Computed values

## Mn13Si3 in #99
DFT (r2SCAN) results
heat of formation: -0.2 eV/atom

## VCrC in P21212
DFT (r2SCAN) results
heat of formation: -0.3 eV/atom

## HgS2Se3Zn4 in #160
r2SCAN+rVV10 results
heat of formation: -0.7 eV/atom

## GaIn3Mg2O8 in #160
hybrid DFT (HSE06) results
heat of formation: -2.0 eV/atom

## Mg7Sn in #225
PBEsol+D3 results
heat of formation: -0.1 eV/atom

## Sb3ZnZr2 in #115
DFT (r2SCAN) results
heat of formation: -0.6 eV/atom

## Ag12Al6Zn in #148
DFT (r2SCAN) results
heat of formation: 0.0 eV/atom

## Cs2TlSb2Cl9 in P-3m1
r2SCAN+rVV10 results
heat of formation: -1.5 eV/atom